Calculated properties

r2SCAN+D3(BJ) run on orthorhombic AuHS (space group Aem2), freestanding sheet, 2-layer slab finished: surface ionization energy = 4.7 eV